According to r2SCAN, Cs2RbAgF6 in Fm-3m has a cell volume of 832.4 Å³ and a number of formula units Z of 4. At the GFN1-xTB (tight binding) level, CoIrPdNi5Si8 in Pm shows a cell volume of 223.9 Å³, a number of atoms in the cell of 16 and a volume per atom of 13.99 Å³. At the PBEsol level, Pb4BaTe2S3 in Imm2 shows a cell volume (Z = 2) of 599.9 Å³ and a volume per atom of 29.99 Å³. According to HSE06, Bi5InSr2 in I4/mmm has a cell volume of 503.2 Å³ and a number of formula units Z of 2. At the r2SCAN level, SnBa in I41/amd shows a cell volume (Z = 8) of 644.0 Å³ and a volume per atom of 40.25 Å³. At the PBEsol level, gallium monoxide (GaO) in P41212 shows a cell volume of 257.8 Å³ and a number of atoms in the cell of 16. According to PET-OMat-S (machine-learned potential), Sn2K2Se5 in C2/c has a cell volume (36 atoms) of 1149 Å³. According to BLYP, titania (TiO2) in P42/nmc has a cell volume of 63.75 Å³, a number of atoms in the cell of 6 and a volume per atom of 10.62 Å³. At the EAM (force field) level, FeCo4 in P-3m1 shows a cell volume (10 atoms) of 111.7 Å³. According to HSE12, InB3AsPSb2 in P1 has a cell volume (8 atoms) of 145.1 Å³ and a volume per atom of 18.14 Å³. At the AM05 level, W3Fe in Fm-3m shows a cell volume (16 atoms) of 232.5 Å³. At the mBEEF level, SrSbNO2 in Ima2 shows a cell volume (20 atoms) of 265.5 Å³. According to r2SCAN, zinc-blende BP in F-43m has a cell volume (Z = 4) of 93.36 Å³ and a volume per atom of 11.67 Å³. At the r²SCAN+rVV10 level, ThCu5Sb3 in P4/nmm shows a cell volume (Z = 2) of 328.0 Å³ and a volume per atom of 18.22 Å³. At the TM level, Ge2W in I4/mmm (remark: doubtful: the cell isn't fully relaxed) shows a cell volume of 89.35 Å³ and a number of formula units Z of 2. According to r²SCAN+rVV10, Ca4SbNTe in Cmcm has a cell volume (28 atoms) of 720.7 Å³. At the r²SCANh level, Bi7Si8BO28 in C2 shows a cell volume of 1171 Å³ and a number of atoms in the cell of 88. At the r²SCAN+rVV10 level, Cs2Pb3S4 in Ibam shows a cell volume (Z = 4) of 1264 Å³. According to r2SCAN, Ru8Si in I4/mmm has a cell volume of 242.6 Å³ and a number of formula units Z of 2. According to r2SCAN, Ni3BaO6 in C2/m has a cell volume of 260.0 Å³, a number of atoms in the cell of 20 and a volume per atom of 13.00 Å³. At the PBE level, Mg3HgS3Se in P3m1 shows a cell volume of 198.9 Å³ and a number of formula units Z of 1. According to SevenNet-0 (machine-learned potential), InBiO2S in I4mm has a cell volume (Z = 2) of 166.6 Å³. At the SevenNet-0 (machine-learned potential) level, sodium niobium oxide (NaNbO3) in R3m shows a cell volume (hexagonal axes) of 196.1 Å³, a number of atoms in the cell of 15 and a volume per atom of 13.07 Å³. According to PBEsol, HfZr2Rh2NiAl3 in Amm2 has a cell volume of 293.9 Å³ and a number of formula units Z of 2.